Computed values

Compound; Space group; Theory; Result
Pb3Sn2O7; I4/mmm; SevenNet-l3i5 (machine-learned potential); unit cell volume (24 atoms) 359.9 Å³
LaEu3Po4; Pm-3m; r²SCAN; unit cell volume (Z = 1) 299.2 Å³
Ac3Os4Ge13; I-4m2; r²SCAN; unit cell volume (40 atoms) 816.4 Å³
Mn2Co2C; P4/mmm; PBE; "unit cell volume 53.45 Å³; number of atoms in the cell 5"
Rb2ThCl4IBr; Cm; r2SCAN+rVV10+SOC; "unit cell volume 618.1 Å³; number of formula units Z 2"
SrLaMgRuO6; Pc; r²SCAN; unit cell volume (20 atoms) 245.0 Å³
L12 TaRh3; -; MACE-MPA-0 (machine-learned potential); "unit cell volume 59.46 Å³; number of formula units Z 1"
spinel cadmium indium oxide; -; SevenNet-0+D3(BJ) (machine-learned potential); "unit cell volume 796.8 Å³; number of formula units Z 8; volume per atom 14.23 Å³"
Cs4Cu3AgO4; Fmm2; r²SCAN; unit cell volume (48 atoms) 1206 Å³
NbMo2O6; P42nm; r2SCAN+U; "unit cell volume 212.9 Å³; number of formula units Z 2"
rubidium calcium tribromide; Pm-3m; r2SCAN+rVV10; unit cell volume (5 atoms) 178.4 Å³
Ti2VO4; Cmmm; r2SCAN+U; "unit cell volume (Z = 2) 149.5 Å³; volume per atom 10.68 Å³"